Simulation summary

formula; symmetry; theory; result
triclinic silver titanium fluoride AgTiF₆; P-1; DFT (r2SCAN); "unit cell volume 110.8 Å³; number of atoms in the cell 8"
monoclinic copper tin antimonide CuSn₂Sb₃; Cm; MACE-MPA-0 (machine-learned potential); unit cell volume (Z = 4) 768.6 Å³
SrCuBi; P63/mmc; MACE-MPA-0 (machine-learned potential); "unit cell volume 167.9 Å³; number of atoms in the cell 6"
tetragonal Lu-Rh-In compound LuRhIn₅; P4/mmm; DFT (PBEsol); "unit cell volume 153.1 Å³; number of atoms in the cell 7"
L10 FeNi; -; DFT (PBEsol); "unit cell volume 21.53 Å³; number of formula units Z 1"
trigonal AgB₁₀CdHf₄Mg₂Na₂; P3m1; DFT (r2SCAN); "unit cell volume 261.4 Å³; number of formula units Z 1; volume per atom 13.07 Å³"
tetragonal CGeSi₁₄; P-4m2; GFN1-xTB (tight binding); "unit cell volume (16 atoms) 327.1 Å³; volume per atom 20.45 Å³"
LiMgGaH6; P1; DFT (PBEsol); unit cell volume (18 atoms) 184.9 Å³